First-principles data

Crystal  Space group  Functional  Unit cell volume [Å³]  Number of formula units Z
monoclinic W2SiGe  P2/m, No. 10  PET-OMAD-S (machine-learned potential)  59.50  1